Crystal, Symmetry, Method, Remark, Result
trititanium pentoxide, C2/m, r2SCAN meta-GGA, -, magnetic moment per formula unit 0.00 μB
VCoRhCu, F-43m, r2SCAN meta-GGA, -, magnetic moment 0.00 μB per formula unit
AlCu7, Fm-3m, r2SCAN meta-GGA, -, magnetic moment 0.00 μB per formula unit
Zr2PaNa3Se6, P-1, r2SCAN meta-GGA, -, total magnetic moment per formula unit 0.00 μB
MnCoNi4, Pmmm, DFT (PBEsol), -, total spin moment per formula unit 5.79 μB
SnAgY, P6_3mc, r2SCAN+rVV10, -, total spin moment per formula unit 0.00 μB
Cu3ZnP4O14, P1, r2SCAN+U, the magnetic order is undecided, total magnetic moment 1.00 μB/formula unit
Nb2FeS6, C2/m, HSE06 hybrid DFT, "doubtful: the cells may be in different spin or electronic states, so their differences needn't come from the stated change; other calculations of this phase find no net moment", magnetic moment 2.38 μB per formula unit
AlInCu2S4, I-4, r2SCAN meta-GGA, -, total spin moment 0.00 μB per formula unit
γ′-trinickel aluminide, Pm-3m, DFT (PBE), -, magnetic moment per formula unit 0.74 μB
L12 PbPt3, -, r2SCAN meta-GGA, -, net moment 0.00 μB/formula unit
HgLi2Cl4, Cmmm, r2SCAN+rVV10, -, net magnetic moment per formula unit 0.00 μB